Sr2PdZn2P3 (space group P6_3/mmc) / r2SCAN / volume of the conventional unit cell: 337.8 Å³ / number of formula units Z: 2
BeRh2O4 (space group Fd-3m) / r2SCAN / volume of the conventional unit cell: 536.5 Å³ / number of formula units Z: 8
CoPt2 (space group I4_1/amd) / r2SCAN / volume of the conventional unit cell: 340.2 Å³ / number of atoms in the cell: 24
BaMg3Ga (space group P2_1/m) / r2SCAN / volume of the conventional unit cell: 277.5 Å³ / number of formula units Z: 2 / volume per atom: 27.75 Å³
Ta4Rh3Au5 (space group Cm) / PBEsol / volume of the conventional unit cell (24 atoms): 386.9 Å³
RbNaBeF4 (space group P63) / PBEsol / volume of the conventional unit cell (14 atoms): 228.5 Å³ / volume per atom: 16.32 Å³
BiSbSeTe2 (space group C2/m) / PET-OMat-S+D3(BJ) (machine-learned potential) / volume of the conventional unit cell: 618.1 Å³ / number of formula units Z: 4
BaIn2 (space group Fd-3m) / PBEsol+D3(BJ) / volume of the conventional unit cell: 665.2 Å³ / number of atoms in the cell: 24
corundum-type Mg4Ta2O9 (space group P-3c1) / r2SCAN / volume of the conventional unit cell (Z = 2): 323.1 Å³ / volume per atom: 10.77 Å³
VCoPt2 (space group I4/mmm) / r2SCAN / volume of the conventional unit cell: 109.8 Å³ / number of formula units Z: 2
CoCuAu4Sn8 (space group P-1) / SevenNet-0 (machine-learned potential) / volume of the conventional unit cell (14 atoms): 319.7 Å³
W2V2Ge3Si5 (space group P4mm) / r2SCAN+rVV10 / volume of the conventional unit cell: 162.7 Å³ / number of atoms in the cell: 12